Calculated properties

## Tl3Pm2TbTe6 (C2/m)
r2SCAN+rVV10 shifted to the HSE06 gap results
n(0): 3.01
electronic dielectric constant: 9.06
refractive index n (λ = 589 nm): 3.55
optical anisotropy Δn in the long-wavelength limit: 0.036
double refraction for 589 nm light: 0.031
direct absorption edge (α = 1 μm⁻¹): 2.22 eV

## P21/c Ba3As14(001) on Ibam Ba2ZnAs2(010)
r2SCAN+rVV10 results
work of separation per unit area: 0.52 J/m^2
minimum interfacial distance: 2.49 Å
interface dipole: 2.52 eV

## CaLa3Co2O8 (Cm)
r2SCAN+U and HSE06 results
remark: signs depend on the cell's orientation
e31 coefficient: -0.18 C/m²
e32 coefficient: -0.15 C/m²
e33 coefficient: -0.25 C/m²
e35 coefficient: 0.09 C/m²

## CuNbO3F (P-1), (001) surface, ending in O over F
r²SCAN results
calculated energy gap at the surface: 0.99 eV

## La2AsTe (R-3m)
r2SCAN+rVV10 results
11 component of the elastic stiffness tensor in Voigt notation: 113 GPa
12 component of the elastic stiffness tensor in Voigt notation: 33.8 GPa
13 component of the elastic stiffness tensor in Voigt notation: 50.8 GPa
33 component of the elastic stiffness tensor in Voigt notation: 95.6 GPa
44 component of the elastic stiffness tensor in Voigt notation: 54.4 GPa
14 component of the elastic stiffness tensor in Voigt notation: 23.0 GPa

## Ga3BPAs2Sb (P1)
PET-OMAD-S (machine-learned potential) results
shear modulus (VRH average): 47.24 GPa
polycrystalline Young's modulus (Hill): 117.3 GPa
isotropic Poisson ratio (VRH): 0.242
calculated Vickers hardness (empirical relation): 7.133 GPa
speed of sound (longitudinal, polycrystalline): 5.128 km s⁻¹
polycrystalline transverse sound velocity: 2.993 km s⁻¹

## AgLaCu (P4/nmm)
r²SCAN results
basal-plane resistivity due to electron-phonon scattering at room temperature: 43.42 μΩ·cm
ρph(300 K) along c: 110.1 μΩ·cm
electron-phonon interaction constant lambda: 0.820
conduction-electron mean free path at room temperature: 2.602 nm

## HgZn5S4Te2 (R3), +1.5% shear strain between [11-20] and [0001]
r²SCAN results
lowest ω_opt(Γ) (< 0 if imaginary): 40.29 cm⁻¹

## KAl2(PO4)2(OH)·4H2O (Pba2)
r2SCAN+rVV10 results
energy above the ground-state hull: 0.0 meV atom⁻¹
cohesive energy of the solid: 4.72 eV atom⁻¹
theoretical density: 2.51 g/cm^3
measured: density 2.45 g/cm³ (minyulite)

## AgBiF4 (P4/mmm), interstitial Ag, in the growth that favours it most
r2SCAN with HSE06 band edges results
remark: further charges may be stable
energy of formation for net charge 0 with the electron chemical potential at the VBM: 2.78 eV

## Mg12PtIn3 (P4/mmm)
r²SCAN results
density of states at the Fermi energy: 0.38 per eV per atom

## PtTe5 (P2/m)
r2SCAN+rVV10 results
average Bader volume of Pt: 21.3 Å3
average Bader volume of Te: 30.7 Å3